Computed values

Mn₂FeCoHfZrSi₄ in P2, No. 3
functional: r2SCAN
unit-cell volume (10 atoms): 141.4 Å³
volume per atom: 14.14 Å³

Li₆SbAs in I4₁/amd, No. 141
functional: r2SCANh
volume of the unit cell: 507.8 Å³
number of atoms in the cell: 32

zirconium ditelluride in P6₃mc, No. 186
functional: r2SCAN+D4
unit cell volume: 193.1 Å³
number of formula units Z: 2
volume per atom: 32.19 Å³

Sc₃RuLi₂ in P4/mmm, No. 123
functional: PET-OMat-S (machine-learned potential)
conventional cell volume (6 atoms): 123.0 Å³

YAg3Co4O12 in Im-3
functional: r2SCAN+U
unit cell volume (40 atoms): 385.6 Å³
volume per atom: 9.640 Å³

Mg₂Sb₂S₄BrCl in Cm, No. 8
functional: B3LYP+SOC
cell volume V: 511.8 Å³
number of formula units Z: 2
volume per atom: 25.59 Å³

MnRuNiGa in I-4m2, No. 119
functional: HSE06
unit cell volume (8 atoms): 104.4 Å³

CsRbOsO₄ in I-4, No. 82
functional: SOGGA11-X
unit cell volume (14 atoms): 384.8 Å³

tetragonal potassium dioxide in I4/mmm, No. 139
functional: B3LYP
conventional cell volume (Z = 2): 108.9 Å³

Co₃In₂O₈ in C2/m, No. 12
functional: r2SCAN
volume of the unit cell: 269.9 Å³
number of atoms in the cell: 26

BeThSiO₅ in P2₁/c, No. 14
functional: r2SCAN
volume of the conventional unit cell (Z = 4): 372.8 Å³

Hf3MnIr2 in P-3m1
functional: r2SCAN
conventional cell volume (6 atoms): 101.0 Å³

InAlN₂ in R-3m, No. 166
functional: LDA
volume of the conventional unit cell (hexagonal axes): 123.4 Å³
number of formula units Z: 3

Zn₂MoO₄(TeO₃) in P2₁, No. 4
functional: PBE+D3
remark: D3 may have made this false
volume of the unit cell: 315.7 Å³
number of formula units Z: 2
volume per atom: 14.35 Å³

Lu₆NiTl₂ in Immm, No. 71
functional: r2SCAN
unit cell volume: 920.5 Å³
number of formula units Z: 4
volume per atom: 25.57 Å³

WMoO₆ in P4/mmm, No. 123
functional: r2SCAN
unit-cell volume: 109.1 Å³
number of atoms in the cell: 8
volume per atom: 13.64 Å³